First-principles data

Crystal, Space group, Theory, Principal EFG component V_zz at the Y site [×10²¹ V/m²], η of the EFG at Y, Principal EFG component V_zz at the Ti site [×10²¹ V/m²], η of the EFG at Ti, Ti quadrupolar coupling magnitude [MHz], Highest pure quadrupole resonance frequency of titanium [MHz]
Au₄TiY, P4/mmm, r2SCAN meta-GGA, -0.41, 0.00, 0.50, 0.00, 3.00, 0.643